formula & symmetry & theory & result \\
\hline
Hf2PdN & Cmcm, No. 63 & BEEF-vdW & unit cell volume 243.7 Å³; number of atoms in the cell 16 \\
Fe2PtNi & Pmmm & SevenNet-0 (machine-learned potential) & unit cell volume (Z = 1) 49.11 Å³ \\
SiHCl & Pnma & r2SCAN+rVV10 & unit cell volume 234.0 Å³; number of formula units Z 4; volume per atom 19.50 Å³ \\
HfSnS4 & Imma & PET-MAD-S 1.6+D3(BJ) (machine-learned potential) & unit cell volume (Z = 4) 549.3 Å³ \\